Crystal; Symmetry; Functional; Remark; Result
monoclinic NbPt3Ba2O12; C2, no. 5; r²SCAN; -; "mean atoms-in-molecules (AIM) basin volume for Ba 28.3 Å^3; mean atoms-in-molecules (AIM) basin volume for Pt 11.8 Å^3; mean atoms-in-molecules (AIM) basin volume for Nb 9.0 Å^3; mean atoms-in-molecules (AIM) basin volume for O 13.4 Å^3"
Al0.8125Ga0.1875As0.9375P0.0625/AlAs heterojunction on a (001) GaAs substrate; -; HSE06 + SOC; -; "conduction band offset (second layer relative to the first layer) -0.093 eV; valence band offset (first layer relative to the second layer) 0.080 eV; calculated band gap E_g of the first layer 1.984 eV; calculated band gap E_g of the second layer 1.971 eV"
orthorhombic Nb8CoSi2Te8; Pccm, no. 49; r²SCAN+rVV10; with spin-orbit coupling; energy relative to competing phases 41 meV atom⁻¹
trigonal Ga3InN3As; P3m1, no. 156; GGA-PBEsol; -; lowest zone-center optical phonon frequency (negative if imaginary) 54.13 1/cm
tetragonal PtRhMn2; I4/mmm, no. 139; r²SCAN; -; "plasma energy 3.74 eV; RMS Fermi velocity 2.63 ×10⁵ m/s; product of electrical resistivity ρ and carrier mean free path λ 10.4 ×10⁻¹⁶ Ω m²; lowest free-carrier plasma energy 3.14 eV; ω_p,max 4.01 eV; ρ_0λ along the best axis 9.11 ×10⁻¹⁶ Ω m²"
hexagonal PuCeCl6; P-6, no. 174; r²SCAN+U; -; "shortest Pu–Cl distance 2.90 Å; shortest Ce–Cl distance 2.92 Å"
amorphous Nb2O5 on monolayer WSe2; -; dielectric-dependent PBE0; "a learned potential made the glass; this method failed its lab check"; calculated dielectric film band gap (E_g) 5.268 eV
P-421m BaTe3(001) on I4mm Pb2ZrTiO6(110) [perovskite (100)]; -; r²SCAN+rVV10 with HSE06 band edges; -; valence band offset (film relative to the substrate) -0.550 eV